First-principles data

Within r2SCAN meta-GGA, amorphous Ni-Zr (37 at.% Zr, balance Ni) (remark: a learned potential made the glass; not converged) is found to have an absolute thermoelectric power at 300 K of -0.9 μV/K.